Computed values

Within r²SCAN, Zr2AlSb3 [P-4m2] is found to have a shear modulus of 66.1 GPa, a Young's modulus of 162 GPa, a Poisson ratio of 0.22, a density of 7.00 g/cm³, a hydrostatic bulk modulus of 97.0 GPa and a universal anisotropy index of 0.25. Within r2SCAN+rVV10, RbNpH2Br8 [P-1] is found to have a net magnetic moment of 0.00 μB per atom. Within r2SCAN+rVV10 shifted to the HSE06 gap, Ba4BiPBr2 [P2/m] is found to have a calculated onset above band gap of 0.11 eV, an onset of direct absorption at 10 per μm of 2.09 eV, a direct absorption at 589 nm of 10 per μm and an efficiency of an ideal solar cell 0.5 μm thick by direct absorption of 29.3 %. Within r²SCAN, Mg3RhAu2Ga3 [P-62m] is found to have a states at Fermi level with spin-orbit coupling of 0.35 per eV per atom. Within HSE, RbAcTiO4 [P21/m] is found to have a calculated least direct gap of 5.13 eV, a calculated band gap with spin-orbit coupling of 5.05 eV and a calculated least direct gap with spin-orbit coupling of 5.13 eV. Within r²SCAN, BiGaWO6 [P-31c] is found to have a quadrupole coupling size (Ga) of 1.40 MHz, a highest NQR line (Ga) of 0.699 MHz, a field gradient Vzz (W) of 7.88 ×10²¹ V/m², a field gradient's asymmetry (W) of 0.00, a field gradient Vzz (O) of -3.37 ×10²¹ V/m² and a field gradient's asymmetry (O) of 0.68. Within r²SCAN, B_Si substitutional impurity at the NiSi(101)∥Si(111) interface (areal density 1.95 × 10¹⁴ cm⁻²) (remark: an idealized interface; this method failed its lab check) is found to have an energy relative to the main interface site (in place of Si, in the interior of Si) of 0.69 eV, an energy relative to the main interface site (in place of Si, in the sixth atomic layer of Si) of 0.59 eV, an energy relative to the main interface site (in place of Si, in the third atomic layer of Si) of 0.40 eV, an energy relative to the main interface site (in place of Si, in the second atomic layer of Si) of 0.32 eV, an energy relative to the main interface site (in place of Si, in the first atomic layer of Si) of 0.00 eV and an energy relative to the main interface site (in place of Si, in the first atomic layer of NiSi) of 0.19 eV. Within PET-OMat-S (machine-learned potential), InAlSe2 [P4/mmm] is found to have an elastic constant C44 of 16.98 GPa, a Poisson's ratio (Hill average) of 0.312, a longitudinal speed of sound in a polycrystal of 3.662 km/s, a transverse speed of sound in a polycrystal of 1.914 km/s and an elastic Debye temperature of 222.5 K. PbS [F-43m] was studied in r²SCAN, where its lattice constant a equals 6.602 Å, its density equals 5.523 g/cm³, its mean distance to the nearest neighbour equals 2.859 Å and its mean distance from Pb to its 4 nearest neighbours equals 2.859 Å. Experiment gives PbS (galena, Fm-3m) a density of 7.6 g/cm³. Within r²SCAN, Y3Au2Zn2Si4 [Immm] is found to have an interband ε2 (0.5 eV) of 34, an interband ε2 (0.75 eV) of 22, an interband ε2 (1 eV) of 19, an interband ε2 (1.25 eV) of 20, an interband ε2 (1.5 eV) of 20 and an interband ε2 (2 eV) of 18. Within AM05, Pb3ZnSe2Te2 [Pmm2] is found to have a calculated band gap of 0.52 eV. Hf4CuInC2 [P-6m2] was studied in r²SCAN, where its states at Fermi level with spin-orbit coupling equals 0.54 per eV per atom. Within r2SCAN+rVV10 with HSE06 band edges, P-6m2 ZrTe(11-20) on P21/c HfO2(10-1) (remark: this method failed a lab check: a barrier's change between two metals on one substrate) is found to have an electron barrier of 1.44 eV and a hole barrier of 4.23 eV. FrV2SbO8 [P-3] was studied in r²SCAN, where its mean Bader basin volume (Fr) equals 40.3 Å³, its mean Bader basin volume (V) equals 7.8 Å³, its mean Bader basin volume (Sb) equals 8.7 Å³ and its mean Bader basin volume (O) equals 17.4 Å³. Fe4Te3Se [Cmm2] was studied in r2SCAN+rVV10, where its largest spin moment within a sphere equals 3.05 μB and its best other order less best altermagnet equals -246 meV per magnetic atom. cubic Ti2C was studied in r²SCAN, where its reflectance (450 nm) equals 34 %, its reflectance (550 nm) equals 51 %, its reflectance (633 nm) equals 57 % and its reflectance (650 nm) equals 57 %. Within HSE, aluminum on a lattice site next to phosphorus on a lattice site in diamond (C) is found to have a transition level above valence band (+2/+1) of 0.15 eV, a transition level below conduction band (+2/+1) of 5.15 eV, a transition level above valence band (+1/0) of 0.64 eV, a transition level below conduction band (+1/0) of 4.66 eV, a transition level above valence band (0/-2) of 5.29 eV and a transition level below conduction band (0/-2) of 0.02 eV. Within r²SCAN, V6CN2 [P42/mnm] is found to have a magnetisation of 0.061 T and a spin polarisation at Fermi level of 1 %. epsilon1-Cu3Ge [Pmmn] was studied in r²SCAN, where its mean Bader charge (Cu) equals 0.04 e and its mean Bader charge (Ge) equals -0.12 e. SnPb5Se6 [P-31m] was studied in PET-OMat-S (machine-learned potential), where its lowest optical phonon at the zone centre (negative if imaginary) equals -51.65 cm⁻¹. Within r²SCAN, FeSc2S4 [Fd-3m] is found to have a nearest neighbours (Fe–S) of 2.35 Å and a nearest neighbours (Sc–S) of 2.58 Å. Within r²SCAN, Mn4As6S3 [R3m] is found to have a field gradient Vzz (S) of -2.05 ×10²¹ V/m², a field gradient's asymmetry (S) of 0.75, a quadrupole coupling size (S) of 3.45 MHz and a highest NQR line (S) of 1.88 MHz. PaTc2Al [P4/mmm] was studied in r²SCAN, where its states at the Fermi level equals 0.82 per eV per atom. Ba2Cr5S10 [P-1] was studied in r²SCAN, where its log moment slope with log volume equals 0.35.